Simulation summary

DFT (r2SCAN) gives La3Al2Sn2 (Immm) (remark: metallic, and in good metals electrons carry most of the heat) a bulk over shear modulus of 1.53, a longitudinal sound speed of 4.43 km/s, a transverse sound speed of 2.62 km/s, a mean sound speed of 2.90 km/s, a Debye temperature of 280 K and a minimum lattice thermal conductivity of 0.57 W/(m K).
DFT (r2SCAN) predicts that Zr2CoGe (P21/m) (remark: metallic, and in good metals electrons carry most of the heat) has a bulk over shear modulus of 2.21, a longitudinal sound speed of 5.36 km/s, a transverse sound speed of 2.85 km/s, a mean sound speed of 3.18 km/s, a Debye temperature of 362 K and a minimum lattice thermal conductivity of 0.90 W/(m K).
DFT (r2SCAN) predicts that TiSbS2 (R-3m) (remark: metallic, and in good metals electrons carry most of the heat) has a bulk over shear modulus of 2.77, a longitudinal sound speed of 4.86 km/s, a transverse sound speed of 2.40 km/s, a mean sound speed of 2.69 km/s, a Debye temperature of 291 K and a minimum lattice thermal conductivity of 0.71 W/(m K).
DFT (r2SCAN) gives La2NiCu (P2_1/m) (remark: metallic, and in good metals electrons carry most of the heat) a bulk over shear modulus of 4.75, a longitudinal sound speed of 2.91 km/s, a transverse sound speed of 1.18 km/s, a mean sound speed of 1.34 km/s, a Debye temperature of 138 K and a minimum lattice thermal conductivity of 0.35 W/(m K).